{"formula": "SrRh2Si2 (strontium rhodium silicide)", "sg": "No. 70", "xc": "r²SCAN", "G-modulus [GPa]": 46.5, "Young's modulus (Y) [GPa]": 122, "Poisson ratio (ν)": 0.32, "D_calc [g/cc]": 6.05, "bulk modulus B [GPa]": 106, "universal anisotropic index": 0.78}
{"formula": "Sc2Zr2Ag intermetallic", "sg": "No. 139", "xc": "r²SCAN", "Zr NQCC (absolute value) [MHz]": 0.893, "highest nuclear quadrupole resonance frequency of zirconium [MHz]": 0.268, "EFG tensor eigenvalue V_zz for Ag [×10²¹ V/m²]": -3.74, "electric field gradient asymmetry η at the silver nucleus": 0.00}
{"formula": "MgIn2Te4 (magnesium indium telluride)", "sg": "No. 87", "xc": "PBEsol", "calculated energy gap [eV]": 0.7}
{"formula": "Sr2CuAu3Sb4 (strontium copper gold antimonide)", "sg": "No. 115", "xc": "r2SCAN+rVV10", "number of 3d electrons per copper atom in filled states": 9.8, "normalized first moment of the occupied Cu 3d projected density of states about E_F [eV]": -2.94, "number of 5d electrons per gold atom in filled states": 9.7, "normalized first moment of the occupied Au 5d projected density of states about E_F [eV]": -5.25, "number of 5s electrons per antimony atom in filled states": 1.8, "normalized first moment of the occupied Sb 5s projected density of states about E_F [eV]": -9.73}
{"formula": "wurtzite-stannite HgCu2GeS4", "case": "missing Ge atom", "xc": "r2SCAN with HSE06 band edges", "remark": "further charges may be stable", "zero-phonon transition energy for hole capture by the q = +1 defect [eV]": 0.60, "E_rel (h⁺ capture at q = +1) [eV]": 0.22, "mean phonon energy ħω for hole capture at q = +1 [meV]": 20, "HR factor S, lower limit (h⁺ capture, charge state +1)": 10.9, "classical nonradiative hole-trapping barrier (defect charge +1 before capture) [eV]": 0.17, "photoluminescence peak energy for radiative recombination of a valence-band hole with the defect in charge state +1 [eV]": 0.39}
{"formula": "Janus SnSeS", "sg": "P3m1", "xc": "HSE06 with spin–orbit coupling", "σ_a/τ (undoped, 900 K) [×10¹⁸ per Ω m s]": 0.0024, "undoped electrical conductivity over relaxation time along the c axis at 900 K [×10¹⁸ per Ω m s]": 0.00074}
{"formula": "SrLa3Ge8", "sg": "P-4m2", "xc": "r²SCAN", "stiffness matrix element C11 [GPa]": 84.0, "stiffness matrix element C12 [GPa]": 37.1, "stiffness matrix element C13 [GPa]": 63.1, "stiffness matrix element C33 [GPa]": 62.0, "stiffness matrix element C44 [GPa]": 15.6, "stiffness matrix element C66 [GPa]": 31.9}
{"formula": "YCoIrGe2 (yttrium cobalt iridium germanide)", "sg": "No. 119", "xc": "r²SCAN", "number of 4s electrons per germanium atom in filled states": 1.3, "normalized first moment of the occupied Ge 4s projected density of states about E_F [eV]": -9.89, "number of 4p electrons per germanium atom in filled states": 3.0, "normalized first moment of the occupied Ge 4p projected density of states about E_F [eV]": -4.14}